HgSb₂ (P-3m1) by r2SCAN+rVV10 -> bulk modulus B0 33 GPa